Formula  Space group  Theory  Magnetic moment [μB per formula unit]
Co2GeTe5  P2_1/c  r²SCAN+rVV10  0.00